Computed values

Task: estimate the r²SCAN result for Be2GeO4 (I-4).
Answer: volume of the unit cell 127.8 Å³ and number of atoms in the cell 14

Task: estimate the r2SCAN+rVV10 result for La10Tc2Br15 (P-1).
Answer: volume of the unit cell (Z = 1) 949.6 Å³